Computed values

| Compound | Space group | Theory | Result |
|---|---|---|---|
| Ti2SiC MAX phase | - | r2SCAN+SOC | volume of the conventional unit cell (8 atoms) 102.9 Å³ |
| CaY2O2 | I4/mmm | r2SCAN+rVV10 | volume of the conventional unit cell 260.5 Å³; number of atoms in the cell 10 |
| tantalum tungsten carbide TaWC | P3m1 | PBEsol | cell volume V (3 atoms) 38.76 Å³ |
| skutterudite IrAs3 | - | r2SCAN+D4 | volume of the conventional unit cell 611.2 Å³; number of formula units Z 8; volume per atom 19.10 Å³ |
| calcium manganese oxide CaMnO4 | I4_1/amd | r2SCAN+U | cell volume (24 atoms) 325.0 Å³; volume per atom 13.54 Å³ |
| Sr2Nb2O7 | Cmc21 | HSE06 | cell volume V 610.3 Å³; number of formula units Z 4 |
| BaCaPd4In2 intermetallic | P-6m2 | r2SCAN | unit cell volume 186.6 Å³; number of formula units Z 1 |
| yttrium scandium aluminum nitride Y3Sc2AlN6 | C2/m | PBEsol | unit cell volume (24 atoms) 295.1 Å³; volume per atom 12.30 Å³ |
| L12 Pd3Fe | - | MACE-MPA-0 (machine-learned potential) | conventional cell volume 59.22 Å³; number of formula units Z 1 |
| AuNi6Al intermetallic | P4/mmm | EAM (force field) | unit-cell volume (8 atoms) 98.21 Å³ |
| lead ytterbium fluoride PbYbF5 | C2/c | r2SCAN | unit cell volume 383.9 Å³; number of atoms in the cell 28 |
| ZnCo2S4 | Fd-3m | r2SCAN | unit cell volume (Z = 8) 879.8 Å³ |
| barium cobalt oxide Ba2CoO4 | C2/m | r2SCAN | cell volume V (28 atoms) 478.2 Å³ |
| HgGaBSe4 | I-4 | r2SCAN+rVV10 | volume of the conventional unit cell (Z = 2) 328.2 Å³; volume per atom 23.44 Å³ |
| KLaSeTe | R3m | PBEsol | unit cell volume (hexagonal axes) 412.5 Å³; number of formula units Z 3 |
| TiSTe | R-3m | rev-vdW-DF2 | unit cell volume (hexagonal axes) 418.7 Å³; number of formula units Z 6 |
| Rb3TaS2Se2 | Fmm2 | MACE-MPA-0 (machine-learned potential) | unit cell volume (Z = 4) 1143 Å³ |
| tetragonal perovskite PbTiO3 | - | r2SCAN | unit cell volume 66.20 Å³; number of formula units Z 1 |
| double perovskite Cs2NaScBr6 | Fm-3m | PET-OMat-S (machine-learned potential) | cell volume (40 atoms) 1432 Å³; volume per atom 35.79 Å³ |
| iron silicide Fe3Si2 | R-3m | OFR2 | unit-cell volume (hexagonal axes, 30 atoms) 366.2 Å³; volume per atom 12.21 Å³ |
| nickel copper antimonide Ni15CuSb4 | P4/mmm | r2SCAN | conventional cell volume (20 atoms) 244.0 Å³; volume per atom 12.20 Å³ |
| Cr5Cu | P4/mmm | SevenNet-l3i5 (machine-learned potential) | cell volume (Z = 1) 70.85 Å³ |
| calcium lutetium oxide CaLu2O4 | Pnma | r2SCAN | cell volume 369.9 Å³; number of atoms in the cell 28; volume per atom 13.21 Å³ |
| gallium niobium oxide GaNb3O6 | P6_322 | r2SCAN | unit-cell volume (20 atoms) 227.6 Å³; volume per atom 11.38 Å³ |